First-principles data

Sc<sub>7</sub>SnGeTe<sub>2</sub> (Cm, monoclinic) by r2SCAN meta-GGA -> unit cell volume 513.7 Å³, number of atoms in the cell 22, volume per atom 23.35 Å³
Pb<sub>2</sub>ZrSnO<sub>6</sub> (Amm2, orthorhombic) by MACE-MPA-0 (machine-learned potential) -> unit cell volume (20 atoms) 294.9 Å³
TiO2 (P42/nmc) by PET-MAD-S 1.6 (machine-learned potential) -> unit cell volume 59.40 Å³, number of atoms in the cell 6
Be<sub>2</sub>N (Fm-3m, cubic) by GGA-PBE -> unit cell volume (Z = 4) 86.04 Å³